Calculated properties

Task: estimate the DFT (LDA) result for Fe2CoNi (P4/mmm).
Answer: net magnetic moment 7.39 μB/formula unit

Q: What does DFT-PBEsol give for CuZr₄O₂ (Cmcm)?
A: The total spin moment is 0.00 μB per formula unit.

Q: What does DFT-PBEsol give for TaFeMg₂N₄ (P2/m) (remark: not the ground state)?
A: The total magnetic moment is 0.00 μB/formula unit.

Task: estimate the DFT-r2SCAN result for V₄KRb₃F₂₄ (R3̄).
Answer: total moment μ_tot 0.00 μB per formula unit

Q: What does DFT (LDA) give for VOF (P2₁/c)?
A: The total magnetic moment is 2.00 μB/formula unit.

Task: estimate the DFT-r2SCAN result for Os₅Zr₄Sc (C2/m).
Answer: net moment per formula unit 0.00 μB

Q: What does r2SCAN+rVV10 give for PbSb2O6-type SrSb₂O₆?
A: The total magnetic moment per formula unit is 0.00 μB.

Task: estimate the DFT-r2SCAN result for Pd₂YO₄ (I4₁/a).
Answer: total spin moment 0.00 μB per formula unit